Calculated properties

crystal & space group & case & theory & remark & result \\
\hline
double perovskite Ba$_{2}$ScNbO$_{6}$ & - & conduction electrons & HSE06 + SOC & - & Seebeck coefficient at 300 K (doping 1e+18 per cm³) -614 μV/K; Seebeck coefficient at 300 K (doping 1e+19 per cm³) -417 μV/K; Seebeck coefficient at 300 K (doping 1e+20 per cm³) -231 μV/K; Seebeck coefficient at 300 K (doping 1e+21 per cm³) -84 μV/K \\
BaHgS$_{2}$ & Pmc2$_{1}$ & hole-type charge carriers & r²SCAN + SOC & - & Seebeck coefficient at 300 K (doping 1e+18 per cm³) 608 μV/K; Seebeck coefficient at 300 K (doping 1e+19 per cm³) 411 μV/K; Seebeck coefficient at 300 K (doping 1e+20 per cm³) 226 μV/K; Seebeck coefficient at 300 K (doping 1e+21 per cm³) 67 μV/K \\
NaNbSe2 & P63/mmc & electrons & HSE06 + SOC & - & Seebeck coefficient at 300 K (doping 1e+18 per cm³) -578 μV/K; Seebeck coefficient at 300 K (doping 1e+19 per cm³) -381 μV/K; Seebeck coefficient at 300 K (doping 1e+20 per cm³) -195 μV/K; Seebeck coefficient at 300 K (doping 1e+21 per cm³) -68 μV/K \\
Zn4OF6 & P42/nmc & electrons & r²SCAN + SOC & - & Seebeck coefficient at 300 K (doping 1e+18 per cm³) -376 μV/K; Seebeck coefficient at 300 K (doping 1e+19 per cm³) -188 μV/K; Seebeck coefficient at 300 K (doping 1e+20 per cm³) -56 μV/K \\
layered perovskite Sr$_{2}$Nb$_{2}$O$_{7}$ & Cmc2$_{1}$ & conduction electrons & r²SCAN + SOC & - & Seebeck coefficient at 300 K (doping 1e+18 per cm³) -542 μV/K; Seebeck coefficient at 300 K (doping 1e+19 per cm³) -345 μV/K; Seebeck coefficient at 300 K (doping 1e+20 per cm³) -161 μV/K; Seebeck coefficient at 300 K (doping 1e+21 per cm³) -65 μV/K \\
Sr5Mo2N7 & P-1 & holes & HSE06 + SOC & The holes are so heavy that they may hop rather than move in bands, which the calculation assumes & Seebeck coefficient at 300 K (doping 1e+18 per cm³) 670 μV/K; Seebeck coefficient at 300 K (doping 1e+19 per cm³) 472 μV/K; Seebeck coefficient at 300 K (doping 1e+20 per cm³) 273 μV/K; Seebeck coefficient at 300 K (doping 1e+21 per cm³) 66 μV/K \\
AgGaTeSe & Cc & conduction electrons & HSE06 + SOC & - & Seebeck coefficient at 300 K (doping 1e+18 per cm³) -217 μV/K; Seebeck coefficient at 300 K (doping 1e+19 per cm³) -73 μV/K; Seebeck coefficient at 300 K (doping 1e+20 per cm³) -21 μV/K \\
Al4SbAs3 & P-43m & holes & HSE06 + SOC & - & Seebeck coefficient at 300 K (doping 1e+18 per cm³) 465 μV/K; Seebeck coefficient at 300 K (doping 1e+19 per cm³) 272 μV/K; Seebeck coefficient at 300 K (doping 1e+20 per cm³) 112 μV/K; Seebeck coefficient at 300 K (doping 1e+21 per cm³) 41 μV/K \\
ZrGeTe & P4/nmm & electrons & HSE06 + SOC & - & Seebeck coefficient at 300 K (doping 1e+21 per cm³) 2 μV/K \\
Au2TeS & Cm & holes & r²SCAN + SOC & The undoped crystal's own electrons and holes change the coefficient by 10 μV/K or more up to 10²⁰ per cm³ at 300 K, up to 10²¹ at 600 K and up to 10²¹ at 900 K, and the second set's often at heavier doping and lower temperature too. Those values, of which some even have their sign reversed, hang on the overlap, and on giving electrons and holes the same relaxation time. r2SCAN can close a real gap. HSE06 gives these bands no gap & Seebeck coefficient at 300 K (doping 1e+18 per cm³) -5 μV/K; Seebeck coefficient at 300 K (doping 1e+19 per cm³) -4 μV/K; Seebeck coefficient at 300 K (doping 1e+20 per cm³) 7 μV/K; Seebeck coefficient at 300 K (doping 1e+21 per cm³) 34 μV/K \\
rock-salt CaSe & Fm-3m & electrons & r²SCAN + SOC & - & Seebeck coefficient at 300 K (doping 1e+18 per cm³) -495 μV/K; Seebeck coefficient at 300 K (doping 1e+19 per cm³) -300 μV/K; Seebeck coefficient at 300 K (doping 1e+20 per cm³) -124 μV/K; Seebeck coefficient at 300 K (doping 1e+21 per cm³) -32 μV/K \\
Sr$_{3}$InRhO$_{6}$ & R$\bar{3}$c & hole-type charge carriers & HSE06 + SOC & - & Seebeck coefficient at 300 K (doping 1e+18 per cm³) 735 μV/K; Seebeck coefficient at 300 K (doping 1e+19 per cm³) 536 μV/K; Seebeck coefficient at 300 K (doping 1e+20 per cm³) 339 μV/K; Seebeck coefficient at 300 K (doping 1e+21 per cm³) 147 μV/K \\